C₆H₈Tl₂O₄ (P1̄, triclinic) by HSE06+D3(BJ) -> electron band mass 0.81 mₑ
SnZn₂Te₂Se₂ (P2, monoclinic) by HISS+SOC -> electron band mass 0.22 mₑ
Ga₄SiC₄ (P6₃mc, hexagonal), under biaxial strain of +0.75% in the (0001) plane by r2SCAN meta-GGA -> electron band mass 0.28 mₑ
Bi₂LaO₄Cl (P4/mmm, tetragonal), under biaxial strain of +0.5% in the (001) plane by vdW-DF-C09 -> electron band mass 0.27 mₑ
ZnLi₂SiS₂Se₂ (C2, monoclinic) by DFT (PBEsol) -> electron band mass 0.23 mₑ
YGa3Al2N6 (C222) by DFT (PBEsol) -> electron band mass 0.24 mₑ
Fe₃Ba₂F₁₀ (P2₁/c, monoclinic) by r²SCAN+U -> electron band mass 8.00 mₑ
K2LiSb (R3m) by TASK -> electron band mass 0.30 mₑ
NbAtCl₃ (Immm, orthorhombic) by r²SCAN+rVV10 -> electron band mass 3.20 mₑ
ScLiS₂ (R3̄m, rhombohedral) by r2SCAN meta-GGA -> electron band mass 0.62 mₑ
rhombohedral CsGeI₃ by LAK (remark: doubtful: the k-mesh, or the interpolation on it, may be too coarse) -> electron band mass 0.24 mₑ
C₂H₈Br₃CdN (P2₁/c, monoclinic) by r²SCAN+rVV10 -> electron band mass 0.74 mₑ
SnHfLaNaO₆ (R3, rhombohedral) by r2SCAN meta-GGA -> electron band mass 0.82 mₑ
C6H6BrNO2 (P21/c) by r²SCAN+rVV10 -> electron band mass 9.70 mₑ
C₁₄H₁₆Cl₂N₂O₆ (P1̄, triclinic), pressurized to 2 GPa by HSE06+D3(BJ) (remark: doubtful) -> electron band mass 6.52 mₑ
Lu3Y13O24 (C2) by r2SCAN meta-GGA -> electron band mass 0.56 mₑ
V₂TiBaO₈ (P3̄m1, trigonal) by r2SCAN meta-GGA -> electron band mass 1.09 mₑ
SnHgCu₂S₂Se₂ (C2, monoclinic) by HISS -> electron band mass 0.12 mₑ
AcPdRuO6 (P-31c) by r2SCAN meta-GGA -> electron band mass 19.00 mₑ
IrLi₅O₄ (C2/m, monoclinic) by r2SCAN meta-GGA -> electron band mass 4.90 mₑ
C₇H₈O₉PbS (P1̄, triclinic) by r²SCAN+rVV10 -> electron band mass 6.20 mₑ
BeAg₃F₅ (I4/mcm, tetragonal) by r2SCAN meta-GGA -> electron band mass 0.47 mₑ
SnAg₂SrSeS₃ (P1, triclinic) by r²SCAN+rVV10 -> electron band mass 0.29 mₑ
GaCo₂AgF₈ (C2/m, monoclinic) by r²SCAN+U -> electron band mass 0.50 mₑ